DFT results

With r2SCAN, we obtain for Pd3Pt4Al2 (C2/m) a unscreened plasma energy of free electrons of 4.23 eV, a least unscreened plasma energy over polarisations of 3.77 eV, a lowest plasmon of 22.05 eV, a plasmonic quality −ε1/ε2 at 633 nm of 0.32, a sunlight absorbed by an opaque piece of 34 % and a daylight through a 10 nm film of 18 %.
Calculations on n-type conduction in Sr<sub>3</sub>SnTe<sub>4</sub> (#123) with HSE06+SOC yield a Seebeck coefficient at 300 K (doping 1e+18 per cm³) of -402 μV/K, a Seebeck coefficient at 300 K (doping 1e+19 per cm³) of -210 μV/K, a Seebeck coefficient at 300 K (doping 1e+20 per cm³) of -62 μV/K and a Seebeck coefficient at 300 K (doping 1e+21 per cm³) of -37 μV/K.